Simulation summary

Crystal & Symmetry & Case & Functional & Remark & Result \\
\hline
4H-SiC & P6$_{3}$mc & Zn substitutional on C (Zn$_{C}$), 2b site (1/3, 2/3, 0.44) & r2SCAN with HSE06 band edges & further charges may be stable & luminescence band width at 300 K for capture of a hole by the defect with charge 0 0.41 eV \\
P-43m Cu3TaSe4(100) on Fdd2 Sr3P4(110) & - & - & r2SCAN+rVV10 with HSE06 band edges & - & hole barrier from the film into the substrate -0.90 eV; electron barrier from the substrate into the film -0.01 eV \\
Mg4HgS5 & R3m & interstitial S, in the growth that favours it most & r2SCAN with HSE06 band edges & - & defect formation energy with E$_{F}$ halfway between the VBM and CBM 1.34 eV \\
lithium cobalt chloride LiCoCl$_{3}$ & Cmc2$_{1}$ & ↑↓↑↓ spin stacking of (001) planes & r2SCAN+rVV10 & - & maximum local spin moment 2.577 μ_B \\